Computed values

1. A15 Cr3Ir: AM05 unit-cell volume (8 atoms) 96.46 Å³, volume per atom 12.06 Å³
2. SrAuH3 (R3m): SG4 unit-cell volume (hexagonal axes) 201.9 Å³, number of formula units Z 3
3. Sn2GeO6 (P42/mnm): r2SCAN+rVV10 unit-cell volume (Z = 2) 199.3 Å³
4. NaTlTeO3 (P3_1): r2SCAN+rVV10 unit-cell volume (18 atoms) 316.6 Å³, volume per atom 17.59 Å³
5. MgPtIn (F-43m): r2SCAN+rVV10 unit-cell volume 249.5 Å³, number of atoms in the cell 12
6. MnNb2O6 (Pbcn): DFT-HSE06 unit-cell volume (36 atoms) 423.4 Å³
7. NbZr2C (Cmcm): DFT-r2SCAN unit-cell volume 268.1 Å³, number of atoms in the cell 16
8. YAuO2 (P6_3/mmc): SCAN unit-cell volume (8 atoms) 131.1 Å³
9. Sr3Ta4O12F2 (R-3m): DFT-r2SCAN unit-cell volume (hexagonal axes, Z = 3) 883.9 Å³
10. Hg2Ga2Se3Te (R3m): HSE06+D3(BJ) unit-cell volume (hexagonal axes) 676.3 Å³, number of atoms in the cell 24, volume per atom 28.18 Å³
11. NpNi2Pb2 (I4/mmm): DFT-PBEsol unit-cell volume (Z = 2) 206.0 Å³
12. HfZrTi2O8 (Pmm2): PET-OMat-S (machine-learned potential) unit-cell volume 129.5 Å³, number of atoms in the cell 12